{"formula": "orthorhombic Ga4CO4", "sg": "Cmc21, No. 36", "xc": "r²SCAN shifted to the HSE06 gap", "index of refraction along a at a wavelength of 589 nm": 1.95, "refractive index at 589 nm for light polarized along b": 1.91, "RI at 589 nm (along c)": 1.95}
{"formula": "tetragonal YPtGe3", "sg": "I4mm, No. 107", "xc": "r2SCAN", "ΔEf [eV per atom]": -0.6}
{"formula": "monoclinic Ba3B10O17Br2", "sg": "C2/c, No. 15", "xc": "r²SCAN shifted to the HSE06 gap", "long-wavelength limit of the optical refractive index n∞": 1.68, "high-frequency dielectric constant ε∞": 2.82, "index of refraction at 589 nm": 1.70, "birefringence Δn at long wavelengths": 0.031, "Δn(589 nm)": 0.031, "Abbe's number": 54}
{"formula": "Cd2ZnS3", "sg": "Imm2", "xc": "r2SCAN", "peak center of the strongest Raman line [cm-1]": 296, "percent area of the most intense Raman band": 20, "absolute Raman scattering efficiency of the strongest line [×10⁻⁹ per cm per sr]": 66, "spectrally integrated Raman efficiency (all bands) [×10⁻⁹ per cm per sr]": 320, "average electronic dielectric constant": 5.51}
{"formula": "Rb2NaLiTe2", "sg": "P-4m2", "xc": "PBEsol", "lowest zone-centre optic mode frequency (negative when imaginary) [cm-1]": 50.52, "direction-averaged optical dielectric constant": 4.432, "directionally averaged long-wavelength refractive index": 2.105, "extraordinary minus ordinary refractive index": -0.053}
{"formula": "monoclinic Sr2Cu(AsO4)2 (310)", "sg": "C2/m, No. 12", "case": "top layer 3 O, then O, from the bulk band edges", "xc": "HSE06", "conduction band minimum below the vacuum level [eV]": 3.9}
{"formula": "γ-brass Au5Zn8 (100)", "case": "top layer half a layer of Au2Zn4, then Au", "xc": "r2SCAN", "work function Φ [eV]": 4.4}
{"formula": "B1 GdAs", "xc": "r²SCAN+rVV10", "ħω_p (intraband, unscreened) [eV]": 1.61, "lowest volume plasmon energy Ep [eV]": 11.31, "solar absorptance αs (opaque) [%]": 62, "luminous transmittance of a 10 nm thick film [%]": 40, "absorptive part ε2 of the interband dielectric function averaged from 800 to 2500 nm": 8.8}
{"formula": "melt-quenched amorphous Ta–Al–Hf–O (18.5 at.% Ta, 6.9 at.% Al, 6 at.% Hf and 68.6 at.% O)", "xc": "r²SCAN+rVV10", "remark": "a learned potential made the glass", "density ρ [g/cm^3]": 7.227, "E-modulus [GPa]": 108.178, "average cation coordination number": 5.578, "mean bond length [Å]": 1.964, "ΔE_form [eV per atom]": -3.173}
{"formula": "triclinic C18H10FeN4", "sg": "P-1, No. 2", "case": "57Fe Mössbauer effect", "xc": "r²SCAN+rVV10", "Fe IS vs. α-Fe [mm/s]": 0.39, "ΔEQ(Fe) [mm/s]": 1.64, "principal EFG component Vzz at the Fe site [×10²¹ V/m²]": 9.39, "electric field gradient asymmetry η at the iron nucleus": 0.54}
{"formula": "hexagonal Sc4AlC2S", "sg": "P-6m2, No. 187", "xc": "r2SCAN", "Drude plasma frequency [eV]": 3.11, "root mean square (RMS) electron velocity on the Fermi surface [×10⁵ m/s]": 4.57, "resistivity–mean free path product (ρλ) [×10⁻¹⁶ Ω m²]": 32.5, "lowest Drude plasma frequency [eV]": 0.15, "largest principal plasma frequency [eV]": 3.81, "electrical resistivity times electron mean free path (ρ·λ) for transport along the best axis [×10⁻¹⁶ Ω m²]": 21.7}
{"formula": "monoclinic Y3GeTe2", "sg": "C2/m, No. 12", "xc": "r²SCAN+rVV10", "real permittivity ε′ at 633 nm": 7.7, "ε2 at 633 nm": 9.0}
{"formula": "orthorhombic K2MoS4", "sg": "Pnma, No. 62", "xc": "r²SCAN+rVV10", "mean phonon frequency ⟨ω⟩ for K atoms [cm-1]": 99, "mean phonon frequency ⟨ω⟩ for Mo atoms [cm-1]": 235, "mean phonon frequency ⟨ω⟩ for S atoms [cm-1]": 217}
{"formula": "triclinic Cu3Nb2O8", "sg": "P-1, No. 2", "xc": "r²SCAN and HSE06", "wavenumber of the most intense infrared band [cm-1]": 601, "IR intensity of the most intense mode [km/mol]": 2651, "infrared intensity sum [km/mol]": 11329, "maximum polar-mode LO frequency ωLO [cm-1]": 911}
{"formula": "cristobalite-like GeSe2", "sg": "I-42d", "case": "Se on Ge's site", "xc": "r²SCAN+rVV10 with HSE06 band edges", "no. of unpaired electrons for defect charge +2": 0.00, "no. of unpaired electrons for defect charge 0": 0.00, "no. of unpaired electrons for defect charge -1": 1, "no. of unpaired electrons for defect charge -2": 0.00}
{"formula": "tetragonal ScNbO4", "sg": "P-4m2, No. 115", "xc": "r2SCAN", "density ρ [g/cm^3]": 5.274, "mean nearest-neighbour distance [Å]": 2.010, "lattice parameter a [Å]": 3.495, "lattice constant c [Å]": 5.201, "⟨d⟩ from the Sc site to its 4 NNs [Å]": 2.050}